DFT results

PuSrTl₂Se₄ (P2/m, monoclinic) | r2SCAN+rVV10 shifted to the HSE06 gap | calculated onset above band gap 0.09 eV | onset of direct absorption at 10 per μm 1.56 eV | direct absorption at 589 nm 12 per μm | efficiency of an ideal solar cell 0.5 μm thick by direct absorption 14.4 %
α-Bi₄P₆Se₁₈ | r2SCAN+rVV10 shifted to the HSE06 gap | calculated onset above band gap 0.26 eV | onset of direct absorption at 10 per μm 2.56 eV | direct absorption at 589 nm 0.51 per μm | efficiency of an ideal solar cell 0.5 μm thick by direct absorption 17.8 %
C₆H₄N₁₀S₂Zn (C2/c, monoclinic) | r2SCAN+rVV10 shifted to the HSE06 gap | calculated onset above band gap 0.22 eV | onset of direct absorption at 10 per μm 2.77 eV | direct absorption at 589 nm 0.00 per μm | efficiency of an ideal solar cell 0.5 μm thick by direct absorption 7.1 %
Ge₂Sb₂Se₅ (P3̄m1, trigonal) | r2SCAN+rVV10 shifted to the HSE06 gap | calculated onset above band gap 0.35 eV | onset of direct absorption at 10 per μm 1.21 eV | direct absorption at 589 nm 80 per μm | efficiency of an ideal solar cell 0.5 μm thick by direct absorption 10.9 %